First-principles data

PV in I4_1md
functional: PBEsol
conventional cell volume (Z = 4): 102.9 Å³

ordered InSb0.75As0.25 in P-43m
functional: optB88-vdW
conventional cell volume: 280.5 Å³
number of atoms in the cell: 8
volume per atom: 35.06 Å³

Ge3HfO8 in Cmmm
functional: LDA
conventional cell volume: 239.9 Å³
number of formula units Z: 2
volume per atom: 9.995 Å³

As2GeSn in I-42d
functional: r2SCAN
remark: doubtful: it relaxed to a cell whose proportions differ from the given one's by over 8%
conventional cell volume: 409.3 Å³
number of formula units Z: 4

CaNi4O6 in Cmcm
functional: r2SCAN+U
conventional cell volume: 432.5 Å³
number of formula units Z: 4

CaO6V2 in C2/m
functional: r2SCANh
conventional cell volume (Z = 2): 254.2 Å³

AlCu3In2Rh6 in C2/m
functional: PET-OMat-S (machine-learned potential)
conventional cell volume (Z = 2): 347.8 Å³

MoNb2TaV2 in Cmmm
functional: MACE-MPA-0 (machine-learned potential)
conventional cell volume: 195.1 Å³
number of formula units Z: 2
volume per atom: 16.26 Å³

BiIMgZn in P3m1
functional: SevenNet-0 (machine-learned potential)
remark: doubtful: it relaxed to a cell whose proportions differ from the given one's by over 8%
conventional cell volume (4 atoms): 144.1 Å³

ScAg8Zn2 in C2/m
functional: r2SCAN
conventional cell volume: 372.5 Å³
number of formula units Z: 2

GaIr7 in Fm-3m
functional: PBEsol
conventional cell volume (Z = 4): 449.3 Å³

CsO8P2Rb2Sc in P-3m1
functional: HSE06
conventional cell volume: 219.2 Å³
number of formula units Z: 1

AgCsKSb in Ama2
functional: HSE06
conventional cell volume (Z = 4): 631.9 Å³

ZnTiN2 in P3m1
functional: PET-OMat-S (machine-learned potential)
conventional cell volume: 43.48 Å³
number of atoms in the cell: 4

MnO9S3Sr2 in P-1
functional: PBE+U
conventional cell volume (30 atoms): 468.6 Å³
volume per atom: 15.62 Å³

La2LiO6Ru in P2_1/c
functional: PET-OMat-S (machine-learned potential)
remark: not the ground state
conventional cell volume (20 atoms): 252.1 Å³
volume per atom: 12.61 Å³

1T-CrS2
functional: r2SCAN+rVV10
conventional cell volume: 51.70 Å³
number of formula units Z: 1

GeP in P-3m1
functional: PBEsol+D3(BJ)
conventional cell volume: 74.00 Å³
number of atoms in the cell: 4

Ti3VO8 in C222
functional: r2SCAN+U
conventional cell volume: 275.0 Å³
number of atoms in the cell: 24

Cu2MnPb3Sc3 in Amm2
functional: PBEsol
conventional cell volume (Z = 2): 356.6 Å³
volume per atom: 19.81 Å³

Ag2Al2Cu in C2/m
functional: PET-OMat-S (machine-learned potential)
conventional cell volume (10 atoms): 155.8 Å³
volume per atom: 15.57 Å³

ordered Si0.5Ge0.5 in P-3m1
functional: WC
conventional cell volume (4 atoms): 85.63 Å³
volume per atom: 21.41 Å³

SnSiO4 in Pnc2
functional: rMS-RPBEl
conventional cell volume: 121.0 Å³
number of atoms in the cell: 12

HfRh in Pm-3m
functional: RPBE
conventional cell volume (2 atoms): 35.84 Å³